Computed values

MgSbSe2Br [C2/m]
functional: r2SCAN+rVV10
ΔHf: -0.95 eV atom⁻¹

InGeTe3 [P-31m]
functional: r2SCAN+rVV10
effective mass of electrons: 0.39 m_0

La3PdGa3 [C2/m]
functional: r²SCAN
plasma energy ħω_p: 1.99 eV
root-mean-square Fermi velocity: 2.42 ×10⁵ m/s
resistivity–mean free path product (ρλ): 33.8 ×10⁻¹⁶ Ω m²
lowest free-carrier plasma energy: 1.42 eV
largest principal value of ωp: 2.50 eV
resistivity scaling figure of merit ρλ for the best axis: 22.8 ×10⁻¹⁶ Ω m²

Cs3NaU3S8 [R-3m]
functional: r2SCAN+rVV10
fully spin-polarised energy range at the top of the valence band: 1.48 eV
spin splitting between the conduction band edges: 0.87 eV

Bi2Se3 [C2/m]
functional: r2SCAN with spin–orbit coupling
remark: The undoped crystal's own electrons and holes change the coefficient by 10 μV/K or more up to 10¹⁹ per cm³ at 600 K and up to 10²⁰ at 900 K, and the second set's often at heavier doping and lower temperature too. Those values, of which some even have their sign reversed, hang on the gap, and on giving electrons and holes the same relaxation time. r2SCAN usually makes a gap too narrow. HSE06 gives these bands a gap of 0.57 eV
intrinsic carrier concentration at room temperature: 9.3e+15 per cm³
intrinsic carrier concentration at 600 K: 1.4e+18 per cm³
intrinsic carrier concentration at 900 K: 9.9e+18 per cm³

LiNp4O12 [P-1]
functional: HSE
theoretical Eg (direct): 2.94 eV

AgTaO3 [R-3c]
functional: r2SCAN+U
net spin moment: 0.00 μB/atom

tetragonal CaTiO3 perovskite
functional: r²SCAN
energy above the ground-state hull: 18 meV/atom
cohesive energy of the solid: 6.49 eV atom⁻¹
theoretical density: 4.04 g/cc
expt.: CaTiO3 (Pnma): density 3.98 g/cm³ (298 K)

In2SiS3 [P-1]
functional: r2SCAN+rVV10
hole mass mh at 21 degrees from [1−1−1]: 0.46 m_0
hole mass mh at 12 degrees from [11−1]: 0.68 m_0
hole mass mh at 24 degrees from [111]: 2.5 m_0

Cd2SiAs4 [Pnma]
functional: r²SCAN
implicit (volume expansion) part of the temperature derivative of the energy gap at room temperature: -0.04 meV/K
zero-point lattice expansion (ZPLE) contribution to the band gap ZPR: -3 meV
thermal expansion contribution to the band gap renormalization at room temperature (including zero-point expansion): -11 meV

tetragonal WSi2 [I4/mmm]
functional: Eliashberg theory (on r2SCAN's linear response, with PBEsol's spin-orbit correction)
Sommerfeld constant from r2SCAN with any spin-orbit coupling correction included: 0.48 mJ/(mol K²)
r2SCAN superconducting critical temperature from the anisotropic Eliashberg equations with any spin–orbit coupling (SOC) correction applied: 0.0 K
electron-phonon coupling parameter λel-ph: 0.08
isotropic Eliashberg Tc: 0.0 K
r2SCAN λ⟨ω²⟩ with spin-orbit correction where applied: 80 meV²
logarithmic moment ω_log of the Eliashberg spectral function at the r2SCAN level, after any spin-orbit correction: 24.5 meV

Pt2FeAl [Pmmm]
functional: r²SCAN
nearest-neighbour bond length d(Pt–Al): 2.68 angstrom
nearest-neighbour bond length d(Pt–Fe): 2.68 angstrom

BaAg2HfSe4 [I222]
functional: r2SCAN and r2SCAN+rVV10
maximum polar-mode LO frequency ωLO: 251 cm^-1

HfZr5Ga3O3 [Cm]
functional: r²SCAN
cell volume per atom: 15.8 Å³ per atom

PaSnI6 [C2/m]
functional: r2SCAN+rVV10
effective electron mass at 14° to the [10−1] direction: 1.5 m_0
effective electron mass at 14° to the [101] direction: 12 m_0

ZrTe5 [Cmcm]
functional: r2SCAN+rVV10
Zr-4d N(EF) per eV per Zr atom: 0.016
Te-5s N(EF) per eV per Te atom: 0.001
Te-5p N(EF) per eV per Te atom: 0.025